Calculated properties

Q: What does r2SCAN+U give for monoclinic CrO6PaTa (C2/c)?
A: The magnetisation is 0.38 T.

Task: estimate the r2SCAN result for Ga2Se2S (Cc).
Answer: field gradient Vzz (S) -14.5 ×10²¹ V/m², field gradient's asymmetry (S) 0.60, quadrupole coupling size (S) 24.3 MHz and highest NQR line (S) 12.8 MHz